ensemble Monte Carlo (on r2SCAN's valleys corrected by HSE06) gives the calcium bismuth selenide CaBi₂Se₄ (R-3m, #166) a mean velocity of electrons over their first 50 nm at 100 kV/cm of 0.83 10⁷ cm/s and a drift velocity of electrons at 100 kV/cm of 0.68 10⁷ cm/s.